Simulation summary

When La₂SiO₂ [I4/mmm] is calculated with r2SCAN+rVV10, the density is 5.08 g/cm³, the energy above competing phases is 238 meV/atom and the cohesive energy is 6.31 eV/atom.
When PtTbGe₂ [Immm] is calculated with r2SCAN, the density is 10.72 g/cm³, the energy above competing phases is -17 meV/atom and the states at Fermi level is 0.27 per eV per atom.
We ran r2SCAN on LiSi₂N₃ [Cmc2₁] and found that its density is 3.00 g/cm³, its energy above competing phases is -108 meV/atom and its cohesive energy is 5.54 eV/atom.
We ran r2SCAN on Nb₅Os₃K₈O₂₄ [Pm3̄m] and found that its density is 5.80 g/cm³, its energy above competing phases is 5 meV/atom and its cohesive energy is 5.57 eV/atom.
When amorphous W₀.₅₈B₀.₂₇Ta₀.₁₅ is calculated with r2SCAN (remark: a learned potential made the glass), the density is 16.4 g/cm³.
When AlMn₃LaN₄ [I4₁/a] is calculated with r2SCAN, the density is 5.84 g/cm³, the energy above competing phases is 63 meV/atom and the cohesive energy is 5.01 eV/atom.
We ran r2SCAN+rVV10 on P4O6 [P21/m] and found that its density is 2.46 g/cm³, its energy above competing phases is 183 meV/atom and its cohesive energy is 4.75 eV/atom. Experimentally, P4O6 (P21/m) has a density of 2.135 g/cm³ (294 K, dilatometry) and a cohesive energy of 4393.7 kJ/mol, or 4.5538 eV per atom (enthalpy of atomisation at 298 K).
We ran r2SCAN+rVV10 on Ga₂CuTe₄ [I4̄2m] and found that its density is 5.89 g/cm³, its energy above competing phases is 39 meV/atom, its cohesive energy is 3.17 eV/atom and its states at Fermi level is 0.48 per eV per atom.
We ran r2SCAN on amorphous Ca55Mg45 (remark: a learned potential made the glass) and found that its density is 1.63 g/cm³.
We ran PBEsol on W5Ni [Cmmm] and found that its density is 18.15 g/cm³, its mean distance to the nearest neighbour is 2.648 Å, its lattice constant a is 4.325 Å, its lattice constant b is 12.93 Å, its lattice constant c is 3.199 Å and its mean distance from the Ni site to its 8 nearest neighbours is 2.669 Å.
We ran r2SCAN on Ru₂Ni₂La₂PbSrO₁₂ [P1̄] and found that its density is 7.41 g/cm³ and its cohesive energy is 5.52 eV/atom.
We ran r2SCAN on Ni₂CaAs₂ [P3̄m1] and found that its density is 5.711 g/cm³, its mean distance to the nearest neighbour is 2.417 Å, its lattice constant a is 3.931 Å, its lattice constant c is 6.677 Å and its mean distance from the Ca site to its 6 nearest neighbours is 2.966 Å.